- Hf2ZrS6 in C2/m, sheet, 2 layers: PBE+D3(BJ) cleavage energy 0.41 J/m²
- Sn3SiS8 in C2/m, sheet, 2 layers: MACE-MPA-0+D3(BJ) (machine-learned potential) cleavage energy 0.34 J/m²
- In₃Se₂S in Cm, sheet, 1 layer: PBE+D3(BJ) cleavage energy 0.31 J/m²
- Sn₂SSe in P2₁/m, sheet, 1 layer: rev-vdW-DF2 (remark: doubtful) cleavage energy 0.48 J/m²
- O1-CoO₂ in P3̄m1, sheet, 3 layers: rev-vdW-DF2 cleavage energy 0.38 J/m²
- ZrNBr in R3̄m, sheet, 2 layers: PET-OMat-S+D3(BJ) (machine-learned potential) cleavage energy 0.32 J/m²
- BiSbS₃ in Cm, sheet, 1 layer: r²SCAN+D3(BJ) cleavage energy 0.27 J/m²
- Sb2Se3 in Pnma, sheet, 2 layers: PBE+D3(BJ) cleavage energy 0.56 J/m²
- HfSn₃S₈ in P3̄m1, sheet, 3 layers: r²SCAN+rVV10 cleavage energy 0.29 J/m²
- HfZrO3Te in Pmm2, sheet, 2 layers: PBE+D3(BJ) cleavage energy 0.39 J/m²
- HfSTe in P3m1, sheet, 1 layer: vdW-DF-C09 cleavage energy 0.41 J/m²
- orthorhombic GeS in Pnma, sheet, 1 layer: rev-vdW-DF2 cleavage energy 0.53 J/m²
- InGaS₂ in P6₃mc, sheet, 1 layer: rVV10 cleavage energy 0.31 J/m²
- graphite (C) in P6₃/mmc, sheet, 2 layers: r²SCAN+rVV10 cleavage energy 0.43 J/m²
- FeVS₂Te₂ in Cm, sheet, 1 layer: PBE+D3(BJ) cleavage energy 0.70 J/m²
- ZrMo₃Se₃Te₅ in Pm, sheet, 1 layer: PBE+D3(BJ) cleavage energy 0.64 J/m²
- Pt₃Se₄Te₂ in P3m1, sheet, 1 layer: DFT (LDA) cleavage energy 0.62 J/m²
- Bi2Te2S in R-3m, sheet, 1 layer: MACE-MPA-0+D3(BJ) (machine-learned potential) cleavage energy 0.42 J/m²
- SbGaSe2Te in R3m, sheet, 3 layers: PBE+D3(BJ) cleavage energy 0.51 J/m²
- Sb₄S₃Te₃ in C2/m, sheet, 1 layer: PET-MAD-S 1.6+D3(BJ) (machine-learned potential) cleavage energy 0.32 J/m²
- 1T-HfSe₂, sheet, 4 layers: PET-OMat-S+D3(BJ) (machine-learned potential) cleavage energy 0.45 J/m²
- WTe₂ in Pmn2₁, sheet, 2 layers: PBE+D3(BJ) cleavage energy 0.58 J/m²
- FeS in P4/nmm, sheet, 2 layers: PBE+D3(BJ) (remark: doubtful) cleavage energy 0.53 J/m²
- Sb₂Te₃ in R3̄m, sheet, 1 layer: PBE+D3(BJ) cleavage energy 0.48 J/m²